Computed values

[DFT (PBE)] silver indium disulfide (F4̄3m, cubic): cell volume = 4122 Å³, number of atoms in the cell = 64
[r2SCAN+rVV10] Ca₂Cd₂Bi₃ (C2/m, monoclinic): unit-cell volume = 838.9 Å³, number of formula units Z = 4
[r2SCAN+D3(BJ)] Hf₃V₃C₅N (P4/mmm, tetragonal): unit cell volume (Z = 1) = 128.9 Å³
[r2SCAN+rVV10] CaCd₁₁Zn₄Se₁₆ (I4̄2m, tetragonal): unit cell volume (Z = 2) = 1736 Å³
[DFT (r2SCAN)] Ra₅Si₂N₆ (P2₁2₁2₁, orthorhombic): cell volume V = 1064 Å³, number of formula units Z = 4, volume per atom = 20.47 Å³
[DFT (r2SCAN)] ZrCr2CP (Cmcm): conventional cell volume = 253.0 Å³, number of atoms in the cell = 20
[LAK] face-centered cubic elemental erbium (remark: doubtful): volume of the conventional unit cell = 135.7 Å³, number of atoms in the cell = 4
[r2SCAN+rVV10] AgNO2 (C2): volume of the unit cell (8 atoms) = 101.8 Å³